DFT results

formula; symmetry; system; theory; result
CdAl₄Sb₄S; R3m, #160; Cd on the Al site (CdAl); r²SCAN, against HSE06's band edges; "defect donor level below the conduction band edge 1.32 eV; acceptor transition level relative to the valence band maximum 0.36 eV; ionisation energy of the defect's deepest level with respect to the closer band edge 0.36 eV"
CuGaTeS; I2₁2₁2₁, #24; -; r²SCAN; maximum polar-mode LO frequency ω_LO 321 1/cm